Calculated properties

PBEsol+DMFT run on MoNi3 (space group Pm-3n) finished: electronic heat capacity coefficient γ = 2.924 mJ/(mol K²)
PBEsol+DMFT run on MoPt (space group P4/mmm) finished: electronic heat capacity coefficient γ = 5.118 mJ/(mol K²)
PBEsol+DMFT run on Ti3MgN2 (space group P63/mmc) (remark: doubtful: differences from other cells or methods may come from unequal k-meshes, smearings or other settings) finished: electronic heat capacity coefficient γ = 8.094 mJ/(mol K²)
PBEsol+DMFT run on ZrV5Ga2N2 (space group Amm2) finished: electronic heat capacity coefficient γ = 26.30 mJ/(mol K²)
PBEsol+DMFT run on Nb3HfV2GeSi2 (space group Amm2) finished: electronic heat capacity coefficient γ = 42.048 mJ/(mol K²)
PBEsol+DMFT run on L21 TiCo2Ge finished: electronic heat capacity coefficient γ = 25.056 mJ/(mol K²)
PBEsol+DMFT run on Ni2Ge (space group P63/mmc) finished: electronic heat capacity coefficient γ = 5.508 mJ/(mol K²)
PBEsol+DMFT run on PdRhIn2 (space group Fm-3m), on the lattice of PdNiIn2 finished: electronic heat capacity coefficient γ = 4.744 mJ/(mol K²)
PBEsol+DMFT run on cubic perovskite SrNiO3 finished: electronic heat capacity coefficient γ = 1.960 mJ/(mol K²)
PBEsol+DMFT run on ε-Co3N, -0.8% biaxial strain in the (10-10) plane finished: electronic heat capacity coefficient γ = 40.68 mJ/(mol K²)
PBEsol+DMFT run on Hf2NbS3Te3 (space group P3m1) finished: electronic heat capacity coefficient γ = 16.254 mJ/(mol K²)
PBEsol+DMFT run on Mn3Ir (space group I4/mmm), +1.2% biaxial strain in the (001) plane finished: electronic heat capacity coefficient γ = 38.280 mJ/(mol K²)
PBEsol+DMFT run on FeGaGe (space group P4/nmm) finished: electronic heat capacity coefficient γ = 4.569 mJ/(mol K²)
PBEsol+DMFT run on ZrTiPd (space group P4/nmm), -1.6% biaxial strain in the (001) plane finished: electronic heat capacity coefficient γ = 9.924 mJ/(mol K²)
PBEsol+DMFT run on WRuSi2 (space group P-6m2) finished: electronic heat capacity coefficient γ = 5.000 mJ/(mol K²)
PBEsol+DMFT run on Ti4AlC2N3 (space group R3m) finished: electronic heat capacity coefficient γ = 7.54 mJ/(mol K²)
PBEsol+DMFT run on CaNiSi (space group P4/nmm) finished: electronic heat capacity coefficient γ = 5.136 mJ/(mol K²)
PBEsol+DMFT run on TaCo2Al (space group Fm-3m), -1.5% biaxial strain in the (001) plane finished: electronic heat capacity coefficient γ = 21.448 mJ/(mol K²)
PBEsol+DMFT run on Ti6Mo2Al3Co (space group Cmmm) finished: electronic heat capacity coefficient γ = 29.35 mJ/(mol K²)
PBEsol+DMFT run on Ta3TiMn8Al4 (space group Pm-3m) finished: electronic heat capacity coefficient γ = 140.11 mJ/(mol K²)
PBEsol+DMFT run on MoVS3Te (space group P3m1) finished: electronic heat capacity coefficient γ = 28.872 mJ/(mol K²)
PBEsol+DMFT run on Zr6Ni2ON (space group C2/m) finished: electronic heat capacity coefficient γ = 13.98 mJ/(mol K²)
PBEsol+DMFT run on Nb6CuP2 (space group P-62m), on the lattice of Zr6CuP2 finished: electronic heat capacity coefficient γ = 25.371 mJ/(mol K²)
PBEsol+DMFT run on NbZn2Tl (space group P4/mmm) finished: electronic heat capacity coefficient γ = 2.652 mJ/(mol K²)
PBEsol+DMFT run on WC-type MoN finished: electronic heat capacity coefficient γ = 3.002 mJ/(mol K²)
PBEsol+DMFT run on Mo2CuCo5 (space group Amm2) finished: electronic heat capacity coefficient γ = 13.800 mJ/(mol K²)
PBEsol+DMFT run on RuCoSi (space group P4/nmm), +3% biaxial strain in the (001) plane, other dimensions held finished: electronic heat capacity coefficient γ = 15.717 mJ/(mol K²)
PBEsol+DMFT run on Zr4TiC5 (space group I4/mmm) finished: electronic heat capacity coefficient γ = 3.74 mJ/(mol K²)
PBEsol+DMFT run on Fe2NiAl3 (space group P4/mmm) finished: electronic heat capacity coefficient γ = 25.650 mJ/(mol K²)
PBEsol+DMFT run on HfVS2Se2 (space group P-3m1), on the lattice of HfTaS2Se2 finished: electronic heat capacity coefficient γ = 24.954 mJ/(mol K²)
PBEsol+DMFT run on TiBi (space group P63/mmc), started as P63/mmc finished: electronic heat capacity coefficient γ = 5.084 mJ/(mol K²)
PBEsol+DMFT run on Ru2IrO6 (space group P-3m1) finished: electronic heat capacity coefficient γ = 9.882 mJ/(mol K²)